With r2SCAN+rVV10, we obtain for Gd2NBr3 (P-1, #2) (600 K) a v_median of heat carriers along the axis of largest κ of 1.8 km/s and a median phonon scattering time for heat-carrying modes in the direction of best heat conduction of 1.2 ps. Calculations on Ca3BCNCl2 (Pnma, #62) (600 K) with r²SCAN yield a v_median of heat carriers along the axis of largest κ of 2.1 km/s and a median phonon scattering time for heat-carrying modes in the direction of best heat conduction of 1.7 ps. Calculations on Ba3Sc2H2O5 (I4/mmm, #139) (300 K) with r²SCAN yield a v_median of heat carriers along the axis of largest κ of 2.6 km/s and a median phonon scattering time for heat-carrying modes in the direction of best heat conduction of 20 ps. With r2SCAN+rVV10, we obtain for CrSiSe3 (R-3) (at 600 K) a v_median of heat carriers along the axis of largest κ of 2.4 km/s and a median phonon scattering time for heat-carrying modes in the direction of best heat conduction of 18 ps. Calculations on strontium lutetium oxide (SrLu2O4) (Pnma, #62) (300 K) with r²SCAN yield a median velocity of phonons carrying heat along the worst-conducting direction of 2.0 km/s and a median lifetime of phonons carrying heat along the worst-conducting direction of 21 ps. With r2SCAN+rVV10, we obtain for Nb3SeI3Br4 (P3m1, #156) (300 K) a median velocity of phonons carrying heat along the worst-conducting direction of 1.3 km/s and a median lifetime of phonons carrying heat along the worst-conducting direction of 34 ps. With r²SCAN, we obtain for CaTaSbO6 (P-31c, #163) (600 K) a median velocity of phonons carrying heat along the worst-conducting direction of 1.5 km/s and a median lifetime of phonons carrying heat along the worst-conducting direction of 6.3 ps. With r²SCAN, we obtain for Ca2Cu2HfS5 (C2/m, #12) (300 K) a v_median of heat carriers along the axis of largest κ of 1.8 km/s and a median phonon scattering time for heat-carrying modes in the direction of best heat conduction of 4.4 ps.